Formula, Space group, System, Method, Result
"junction between Ge and Si0.65625Ge0.25Sn0.09375, coherently strained to (001)-oriented Ge", -, -, HSE06+SOC, valence band offset of Ge with respect to Si0.65625Ge0.25Sn0.09375 0.318 eV; calculated Eg(Ge) 0.716 eV; calculated Eg(Si0.65625Ge0.25Sn0.09375) 0.665 eV
orthorhombic As4Ba3Pd, #71, -, r2SCAN+rVV10, elastic stiffness C11 84.3 GPa; elastic stiffness C12 24.9 GPa; elastic stiffness C13 32.8 GPa; elastic stiffness C22 90.5 GPa; elastic stiffness C23 42.8 GPa; elastic stiffness C33 80.9 GPa
cubic caesium aluminate (CsAlO2), #227, -, DFT-r2SCAN, avg. Bader vol. (Cs) 29.4 Å³; avg. Bader vol. (Al) 3.4 Å³; avg. Bader vol. (O) 17.1 Å³
cubic ordered Hg0.25Cd0.75Te, #215, "Te antisite on the Hg site (TeHg), at the allowed chemical potentials that minimize its formation energy", r2SCAN+rVV10 with HSE06 band edges, midgap formation energy 1.51 eV